Computed values

Mg3In2 (#166)
functional: r²SCAN
EFG Vzz (In): -12.7 ×10²¹ V/m²
electric field gradient asymmetry η at the indium nucleus: 0.00
unsigned quadrupole coupling constant (QCC) of In: 236 MHz
highest NQR transition frequency for In: 39.4 MHz

CsSrCo2Br8 (#2)
functional: r2SCAN+U+rVV10
EFG Vzz (Cs): -4.34 ×10²¹ V/m²
electric field gradient asymmetry η at the cesium nucleus: 0.95
unsigned quadrupole coupling constant (QCC) of Cs: 0.360 MHz
highest NQR transition frequency for Cs: 0.070 MHz
EFG Vzz (Sr): 1.51 ×10²¹ V/m²
electric field gradient asymmetry η at the strontium nucleus: 0.86

NbWIr6 (#123)
functional: r²SCAN
EFG Vzz (Nb): -0.52 ×10²¹ V/m²
electric field gradient asymmetry η at the niobium nucleus: 0.00
unsigned quadrupole coupling constant (QCC) of Nb: 4.02 MHz
highest NQR transition frequency for Nb: 0.670 MHz
EFG Vzz (W): 0.56 ×10²¹ V/m²
electric field gradient asymmetry η at the tungsten nucleus: 0.00

ScIn2Sn (P4/mmm)
functional: r²SCAN
EFG Vzz (Sc): 0.54 ×10²¹ V/m²
electric field gradient asymmetry η at the scandium nucleus: 0.00
unsigned quadrupole coupling constant (QCC) of Sc: 2.88 MHz
highest NQR transition frequency for Sc: 0.616 MHz
EFG Vzz (In): 6.88 ×10²¹ V/m²
electric field gradient asymmetry η at the indium nucleus: 0.63

RbAcSn2Br8 (#2)
functional: r2SCAN+rVV10
EFG Vzz (Rb): -3.48 ×10²¹ V/m²
electric field gradient asymmetry η at the rubidium nucleus: 0.73
unsigned quadrupole coupling constant (QCC) of Rb: 11.2 MHz
highest NQR transition frequency for Rb: 6.10 MHz
EFG Vzz (Ac): 8.18 ×10²¹ V/m²
electric field gradient asymmetry η at the actinium nucleus: 0.80

Fe2CoAl2B2 (#65)
functional: r²SCAN
EFG Vzz (Fe): 0.65 ×10²¹ V/m²
electric field gradient asymmetry η at the iron nucleus: 0.84
EFG Vzz (Co): 1.33 ×10²¹ V/m²
electric field gradient asymmetry η at the cobalt nucleus: 0.48
unsigned quadrupole coupling constant (QCC) of Co: 13.5 MHz
highest NQR transition frequency for Co: 2.82 MHz

MgCdGe2O6 (#15)
functional: r²SCAN
EFG Vzz (Mg): -2.88 ×10²¹ V/m²
electric field gradient asymmetry η at the magnesium nucleus: 0.08
unsigned quadrupole coupling constant (QCC) of Mg: 13.9 MHz
highest NQR transition frequency for Mg: 4.15 MHz
EFG Vzz (Cd): 5.61 ×10²¹ V/m²
electric field gradient asymmetry η at the cadmium nucleus: 0.94

Cr3FePd12 (#123)
functional: r²SCAN
EFG Vzz (Fe): -1.09 ×10²¹ V/m²
electric field gradient asymmetry η at the iron nucleus: 0.00

LiTlPo (#129)
functional: r2SCAN+rVV10
EFG Vzz (Li): 0.027 ×10²¹ V/m²
electric field gradient asymmetry η at the lithium nucleus: 0.00
unsigned quadrupole coupling constant (QCC) of Li: 0.026 MHz
highest NQR transition frequency for Li: 0.013 MHz
EFG Vzz (Tl): -3.00 ×10²¹ V/m²
electric field gradient asymmetry η at the thallium nucleus: 0.00

HfZn11Al (#12)
functional: r²SCAN
EFG Vzz (Hf): -2.05 ×10²¹ V/m²
electric field gradient asymmetry η at the hafnium nucleus: 0.34
unsigned quadrupole coupling constant (QCC) of Hf: 167 MHz
highest NQR transition frequency for Hf: 35.3 MHz
EFG Vzz (Al): -0.47 ×10²¹ V/m²
electric field gradient asymmetry η at the aluminum nucleus: 0.16

Sr3YZn4 (P4/mmm)
functional: r²SCAN
EFG Vzz (Y): 6.76 ×10²¹ V/m²
electric field gradient asymmetry η at the yttrium nucleus: 0.00

C32H20Cu2Mo4N4O17 (#2)
functional: r2SCAN+rVV10
EFG Vzz (Cu): -11.9 ×10²¹ V/m²
electric field gradient asymmetry η at the copper nucleus: 0.07
unsigned quadrupole coupling constant (QCC) of Cu: 63.3 MHz
highest NQR transition frequency for Cu: 31.7 MHz

Ti4Ni15Zn (P4/mmm)
functional: r²SCAN
EFG Vzz (Zn): 0.25 ×10²¹ V/m²
electric field gradient asymmetry η at the zinc nucleus: 0.00
unsigned quadrupole coupling constant (QCC) of Zn: 0.735 MHz
highest NQR transition frequency for Zn: 0.220 MHz

YMgAlSe4 (#74)
functional: r2SCAN+rVV10
EFG Vzz (Al): -0.70 ×10²¹ V/m²
electric field gradient asymmetry η at the aluminum nucleus: 0.72
unsigned quadrupole coupling constant (QCC) of Al: 2.47 MHz
highest NQR transition frequency for Al: 0.684 MHz

RbTlRhCl6 (#149)
functional: r2SCAN+rVV10
EFG Vzz (Rh): 0.57 ×10²¹ V/m²
electric field gradient asymmetry η at the rhodium nucleus: 0.00
EFG Vzz (Cl): 17.5 ×10²¹ V/m²
electric field gradient asymmetry η at the chlorine nucleus: 0.68
unsigned quadrupole coupling constant (QCC) of Cl: 34.6 MHz
highest NQR transition frequency for Cl: 18.6 MHz

MgPd7Se2 (#139)
functional: r²SCAN
EFG Vzz (Mg): -0.01 ×10²¹ V/m²